crystal & symmetry & theory & result \\
\hline
Ge1 Ta1 Y1 & P4/nmm, tetragonal & the RPA on formation and cohesion (on r²SCAN's orbitals) & RPA cohesive energy 6.08 eV per atom; E$_{f}$ (RPA) -0.68 eV per atom \\
C1 S1 Ti2 & P6$_{3}$/mmc, hexagonal & the RPA on formation and cohesion (on r²SCAN's orbitals) & RPA cohesive energy 6.13 eV per atom \\